DFT results

Calculations on A-site-ordered perovskite Fe4Cu3TmO12 (Im-3) with r2SCAN meta-GGA yield a Neel temperature without 4f moments of 614 K, a mean field temperature without 4f moments of 851 K, a Curie Weiss temperature without 4f moments of -893 K, a magnon bandwidth of 101 meV and a fastest magnon speed of 31 km/s.
Calculations on GaRuMoZr3 (P3m1) with Meep, on r2SCAN yield a wire-grid extinction ratio at 365 nm of 37.4 dB and a wire-grid transmittance at 365 nm of 66 %.
With r2SCAN+rVV10, we obtain for Bi2CdCaSr (Cmc21) a mean Bader basin volume (Sr) of 21.1 Å³, a mean Bader basin volume (Ca) of 17.2 Å³, a mean Bader basin volume (Cd) of 26.5 Å³ and a mean Bader basin volume (Bi) of 51.2 Å³.
Calculations on RaPb3Br8 (Pm-3m) with r2SCAN+rVV10 yield an energy above hull of 55 meV/atom, a cohesive energy of 3.27 eV/atom, a density of 5.97 g/cm³ and a formation energy with spin-orbit coupling of -1.285 eV/atom.
With r2SCAN meta-GGA, we obtain for Rh3As2 (P-4m2) an absorption of a small sphere in water (400 to 700 nm) of 12 μm²/μm³ and an absorption of a small sphere in water (700 to 1350 nm) of 5.1 μm²/μm³.
Calculations on KNF6 (R-3m) with r2SCAN meta-GGA yield a nearest neighbours (N–F) of 1.56 Å and a nearest neighbours (K–F) of 2.90 Å.
With r2SCAN meta-GGA, we obtain for SnZnMgO4(110) (P4122) a surface energy of 1.36 J/m².
With HSE06 hybrid DFT, we obtain for SnTl3Na3O8 (R-3m) a computed band gap of 2.16 eV.
Calculations on hole transport in SnInCuS4 thiospinel (Imma) with HSE06+SOC yield a Seebeck coefficient at 900 K (doping 1e+18 per cm³) of 776 μV/K, a Seebeck coefficient at 900 K (doping 1e+19 per cm³) of 605 μV/K, a Seebeck coefficient at 900 K (doping 1e+20 per cm³) of 407 μV/K and a Seebeck coefficient at 900 K (doping 1e+21 per cm³) of 208 μV/K.
Calculations on Rb3As2Br9 (P-3m1) with r2SCAN meta-GGA yield a r2SCAN gap without the coupling of 2.02 eV.
With r2SCAN meta-GGA, we obtain for Li2BeSiO4 (C2221) an isochoric specific heat at 298 K of 1.06 J/(g K).
Calculations on Hf2TlN (P63/mmc) with r2SCAN meta-GGA yield a lowest optical phonon at the zone centre (negative if imaginary) of 41.54 cm⁻¹.
Calculations on ZnAu3Mn (P21/m) with r2SCAN meta-GGA (remark: metallic, and in good metals electrons carry most of the heat) yield a bulk over shear modulus of 4.77, a longitudinal sound speed of 3.40 km/s, a transverse sound speed of 1.38 km/s, a mean sound speed of 1.56 km/s, a Debye temperature of 183 K and a minimum lattice thermal conductivity of 0.53 W/(m K).
Calculations on HfMo5 (P4/mmm) with HSE06 hybrid DFT yield a lowest optical phonon at the zone centre (negative if imaginary) of 79.60 cm⁻¹.
Calculations on KPuO2(NO3)3 (C2/c) with r2SCAN meta-GGA yield a distance to the next valence band of its spin of 0.00 eV and a distance to the valence top of the other spin of 0.30 eV.
With HSE06 hybrid DFT, we obtain for Sc3Sb2Se (Immm) (-1.2% axial strain in the [100] direction) a computed band gap of 0.00 eV.
With r2SCAN+U, we obtain for kotoite-type Co3B2O6 (evaluated at temperature T = 600 K) a frequency below which heat is carried (50%) of 77 cm-1 and a frequency below which heat is carried (90%) of 253 cm-1.
Calculations on MnSr4F10 (I4/m) with r2SCAN+SOC yield a magnetic anisotropy constant of 0.0065 MJ/m³, a magnetic anisotropy energy of 0.0093 meV per magnetic atom and a spin magnetisation of 0.26 T.
With r2SCAN meta-GGA, we obtain for ZnNi2Ge2 (P-3m1) a unscreened plasma energy of free electrons of 4.81 eV, a least unscreened plasma energy over polarisations of 4.65 eV, a lowest plasmon of 17.16 eV, a sunlight absorbed by an opaque piece of 45 %, a daylight through a 10 nm film of 21 % and a width of hyperbolic range of 0.00 eV.
With r2SCAN meta-GGA, we obtain for Zn5Mg (P6/mmm) an absorption of a small sphere in water (400 to 700 nm) of 8.5 μm²/μm³ and an absorption of a small sphere in water (700 to 1350 nm) of 2.6 μm²/μm³.
Calculations on C5H18Cl3N5O3RuS (P21) with r2SCAN+rVV10 yield a nearest neighbours (C–Cl) of 1.72 Å, a nearest neighbours (Ru–S) of 2.10 Å and a nearest neighbours (H–Cl) of 2.12 Å.
Calculations on CdAg3K3Br8 (R-3m) with r2SCAN+rVV10 yield a hole mass (in the ab plane) of 1.9 m_e and a hole mass (along c) of 5.8 m_e.
Calculations on CrVTiC(111) (P4/nmm) with r2SCAN meta-GGA yield a surface energy of 2.43 J/m².
With r2SCAN and r2SCAN+rVV10, we obtain for cubic Rb2Te a static dielectric constant of 5.3.
Calculations on CoNaAsCl6 (P312) with r2SCAN+U yield an electron mass (in the ab plane) of 17 m_e.
Calculations on CuBiP2Se6 (R-3) with r2SCAN+rVV10 yield an elastic constant (C15) of -5.6 GPa.
With r2SCAN meta-GGA, we obtain for Zn2RhBa (Cmcm) a nearest neighbours (Rh–Zn) of 2.55 Å and a nearest neighbours (Ba–Rh) of 3.04 Å.
Calculations on brownmillerite Co2La2O5 with r2SCAN+U yield a density of 6.34 g/cm³ and an energy above competing phases of 24 meV/atom.
With HSE06 hybrid DFT, we obtain for CrTmTeO6 (P-31c) (remark: 4f levels left out) a computed least direct gap of 4.67 eV and a computed band gap with spin-orbit coupling of 4.47 eV.
Calculations on Cd4GeSe6 (Cc) with r2SCAN+rVV10 yield a field gradient Vzz (Ge) of -1.67 ×10²¹ V/m², a field gradient's asymmetry (Ge) of 0.99, a quadrupole coupling size (Ge) of 7.90 MHz and a highest NQR line (Ge) of 1.21 MHz.
With r2SCAN meta-GGA, we obtain for Mo5N4 (P-31m) a density of 8.75 g/cm³, an energy above competing phases of 49 meV/atom, a cohesive energy of 5.69 eV/atom and a states at Fermi level of 0.34 per eV per atom.
Calculations on Cu2CdS2 (P-3m1) with the study of doping limits (r2SCAN+rVV10, against HSE06's band edges) yield a p-type doping limit above the valence-band top of -0.21 eV and a n-type doping limit below the conduction-band bottom of 0.469 eV.